Computed values

monoclinic Cd2SrRb2O4 [C2/m] by MACE-MPA-0+D3(BJ) (machine-learned potential) → conventional cell volume (18 atoms) 364.5 Å³
ScSb3Te6 [C2/m] by r2SCAN+rVV10 → unit-cell volume 1300 Å³, number of formula units Z 4
cubic Hf [Im-3m] by LDA+SOC → cell volume (2 atoms) 40.70 Å³
pyrite-type GeN2 [Pa-3] by r2SCAN+rVV10 → cell volume 101.8 Å³, number of formula units Z 4
AgNbO3 [C2/m] by SevenNet-l3i5 (machine-learned potential) → cell volume 616.8 Å³, number of atoms in the cell 40
tetragonal Zn3Tc11W9Si37 [P4mm] by r²SCAN → unit cell volume 787.8 Å³, number of formula units Z 1, volume per atom 13.13 Å³
tetragonal ZrSiTe [I4/mmm] by r2SCAN+rVV10 → conventional cell volume (Z = 4) 275.0 Å³
cubic BiSrCs [F-43m] by r2SCAN+rVV10 → unit cell volume 608.6 Å³, number of formula units Z 4
CaMn2B2C [I4/mmm] by r²SCAN → cell volume (Z = 2) 151.1 Å³
orthorhombic ZrAl2PbO6 [Imm2] by PBE → cell volume V 217.2 Å³, number of atoms in the cell 20
Zr2MoTc3 [R-3m] by PBEsol → unit cell volume (hexagonal axes) 304.7 Å³, number of atoms in the cell 18, volume per atom 16.93 Å³
orthorhombic GaCa2Si [Amm2] by r2SCAN-L → unit-cell volume (Z = 2) 196.6 Å³
monoclinic HfCaSi2O7 [C2] by r²SCAN → volume of the conventional unit cell (Z = 2) 270.8 Å³, volume per atom 12.31 Å³
rhombohedral AlGaO3 [R-3] by PBEsol → unit cell volume (hexagonal axes, 30 atoms) 274.2 Å³
trigonal RhTeI [P3m1] by vdW-DF-cx → unit cell volume 158.3 Å³, number of formula units Z 2
rhombohedral IrF3 [R-3c] by mBEEF → unit cell volume (hexagonal axes) 297.0 Å³, number of atoms in the cell 24, volume per atom 12.38 Å³
rhombohedral Zr6CSb [R-3] by HSE06 → cell volume V (hexagonal axes, Z = 3) 500.5 Å³
trigonal Ga8As3Sb5 [P3m1] by PET-OMAD-S (machine-learned potential) → unit-cell volume 420.7 Å³, number of atoms in the cell 16, volume per atom 26.30 Å³
monoclinic GaHgAgTe3 [Cm] by r²SCAN → cell volume 387.8 Å³, number of formula units Z 2
trigonal TaW2 [P-3m1] by EAM (force field) → cell volume V (3 atoms) 49.42 Å³, volume per atom 16.47 Å³
La2TeO6 [P212121] by r²SCAN → unit cell volume (Z = 4) 544.7 Å³, volume per atom 15.13 Å³
Mg6Cu16Si7-type Ni16Nb6Ge7 by r²SCAN → cell volume (116 atoms) 1464 Å³, volume per atom 12.62 Å³
trigonal BeMgSe2 [P3m1] by r2SCAN+rVV10 → conventional cell volume (4 atoms) 78.36 Å³, volume per atom 19.59 Å³
monoclinic Sc2TeSe [Cm] by r²SCAN → unit-cell volume 742.6 Å³, number of formula units Z 8